Computed values

When CdZn3O4 (Amm2) is calculated with PBEsol, the shear modulus (Hill average) is 26.19 GPa, the Young's modulus (Hill average) is 73.27 GPa, the Poisson's ratio (Hill average) is 0.399, the longitudinal speed of sound in a polycrystal is 5.186 km/s and the transverse speed of sound in a polycrystal is 2.129 km/s.

We ran SevenNet-0 (machine-learned potential) on Ca2SnF8 (C2/m) and found that its shear modulus (Hill average) is 23.64 GPa, its Young's modulus (Hill average) is 62.26 GPa, its Poisson's ratio (Hill average) is 0.317, its longitudinal speed of sound in a polycrystal is 4.917 km/s, its transverse speed of sound in a polycrystal is 2.547 km/s and its elastic Debye temperature is 347.8 K.